Simulation summary

Formula	Space group	Case	Functional	Lowest Γ-point phonon frequency excluding acoustic modes (imaginary reported as negative) [cm⁻¹]
Ga1 In4 P4 Sb1	#44	at 4.5 gigapascals	PET-MAD-S 1.6 (machine-learned potential)	30.05
Cd4SSe2Te	R3m	-	Stillinger-Weber (force field)	46.07
niobium phosphide (NbP2)	#12	(001) in-plane biaxial strain of -0.5%	PBEsol	166.4
V-Co-Ag compound V4CoAg	#123	-	r²SCAN	61.43